Q: What does DFT-r2SCAN give for KIn(TeO3)2 (Pnma)?
A: The electron Frohlich coupling is 4.16, the electron polaron binding is 193 meV, the electron polaron mass is 5.1 m_e, the hole Frohlich coupling is 4.85, the hole polaron binding is 225 meV and the mean longitudinal polar phonon is 44 meV.

Task: estimate the DFT-r2SCAN result for Ba4MgGe2N6 (Fddd).
Answer: electron Frohlich coupling 1.84, electron polaron binding 64 meV, electron polaron mass 0.48 m_e and mean longitudinal polar phonon 34 meV

Q: What does DFT-r2SCAN give for YMgInS4 (Imma)?
A: The electron Frohlich coupling is 0.836, the electron polaron binding is 34 meV, the electron polaron mass is 0.25 m_e, the hole Frohlich coupling is 1.85, the hole polaron binding is 76 meV and the mean longitudinal polar phonon is 40 meV.

Q: What does DFT-r2SCAN give for Sr4GeN4 (C2/c)?
A: The electron Frohlich coupling is 1.04, the electron polaron binding is 53 meV and the electron polaron mass is 0.36 m_e.

Task: estimate the r2SCAN+rVV10 and r2SCAN result for Ag2SnTeS2 (Cmc21).
Answer: electron Frohlich coupling 0.211, electron polaron binding 4.8 meV, electron polaron mass 0.097 m_e, hole Frohlich coupling 0.549, hole polaron binding 12 meV and hole polaron mass 0.59 m_e

Task: estimate the r2SCAN+rVV10 and r2SCAN result for MgGaAlTe3Se (P1).
Answer: electron Frohlich coupling 0.542, electron polaron binding 17 meV, electron polaron mass 0.42 m_e and mean longitudinal polar phonon 31 meV

Task: estimate the DFT-r2SCAN result for RuAsP (Pmn21).
Answer: electron Frohlich coupling 0.329, electron polaron binding 13 meV, electron polaron mass 0.77 m_e, hole Frohlich coupling 0.367, hole polaron binding 15 meV and hole polaron mass 0.94 m_e

Task: estimate the DFT-r2SCAN result for SnGe2O6 (C2/c).
Answer: electron Frohlich coupling 1.59, electron polaron binding 104 meV, electron polaron mass 0.47 m_e, hole Frohlich coupling 5.18, hole polaron binding 357 meV and mean longitudinal polar phonon 64 meV

Q: What does DFT-r2SCAN give for CaTiN2 (Pmmn)?
A: The electron Frohlich coupling is 1.01, the electron polaron binding is 68 meV, the electron polaron mass is 0.50 m_e, the hole Frohlich coupling is 1.18, the hole polaron binding is 79 meV and the hole polaron mass is 0.76 m_e.

Q: What does DFT-r2SCAN give for anhydrite (CaSO4)?
A: The electron Frohlich coupling is 2.69, the electron polaron binding is 168 meV, the electron polaron mass is 0.91 m_e, the hole Frohlich coupling is 7.86 and the mean longitudinal polar phonon is 60 meV.

Q: What does DFT-r2SCAN give for Ta3AsP6O24 (R3)?
A: The electron Frohlich coupling is 7.61 and the mean longitudinal polar phonon is 63 meV.

Q: What does DFT-r2SCAN give for cubic ZrOS?
A: The electron Frohlich coupling is 1.40, the electron polaron binding is 85 meV, the electron polaron mass is 1.5 m_e, the hole Frohlich coupling is 1.25, the hole polaron binding is 76 meV and the hole polaron mass is 1.5 m_e.